Within r2SCAN meta-GGA, RaCO3 (space group Pnma) is found to have a convex hull distance ΔE_hull of 0.0 meV atom⁻¹, a cohesive energy per atom of 5.91 eV atom⁻¹, a ρ of 5.73 g/cm3 and a formation energy with SOC of -2.384 eV atom⁻¹.